First-principles data

compound	space group	functional	result
Ba2BiTaO6	Pmm2	DFT (PBEsol)	volume of the conventional unit cell 173.6 Å³; number of formula units Z 1
Ti2PdZn	P4/mmm	DFT (PBEsol)	unit-cell volume 60.41 Å³; number of atoms in the cell 4